When AuRh₅Se₈ (F-43m, No. 216) is calculated with r²SCAN, the magnetic moment per formula unit is 0.00 μB.
We ran PBE on Tc₄Mn₃B₃ (Cmc2₁, No. 36) and found that its magnetic moment per formula unit is 0.00 μB.
We ran PBEsol+SOC on perovskite RbUO₃ (remark: other calculations of this phase find no net moment) and found that its magnetic moment per formula unit is 0.75 μB.
We ran LDA on BaCu2GeAs (I4mm) and found that its magnetic moment is 0.00 μB per formula unit.
We ran r²SCAN on Ir3CuSn4 (Pmn21) and found that its total spin moment per formula unit is 0.00 μB.
We ran r²SCAN on KNb₅O₈ (P4/m, No. 83) and found that its total spin moment is 0.00 μB per formula unit.
We ran LDA on chromium arsenide (CrAs) (P6₃/mmc, No. 194) (remark: other calculations of this phase find no net moment) and found that its magnetic moment is 2.53 μB per formula unit.
We ran PBEsol+U+SOC on CeLu₂In₃ (P4/mmm, No. 123) (remark: another spin order may be lower) and found that its magnetic moment is 1.05 μB/formula unit.
We ran PBEsol on Ir₂Ni₃Pt₉Ag₂ (I4/mmm, No. 139) (remark: doubtful; another spin order may be lower) and found that its total spin moment is 2.55 μB/formula unit.
When Ni₃Ga₂Ge (P-6m2, No. 187) is calculated with r²SCAN, the net magnetic moment is 0.00 μB per formula unit.
When Hf3Ru2Pt7 (P4/mmm) is calculated with r²SCAN, the total spin moment is 0.00 μB per formula unit.
When Hf₂Ti₂N₃ (R3m, No. 160) is calculated with LDA, the total spin moment is 0.00 μB/formula unit.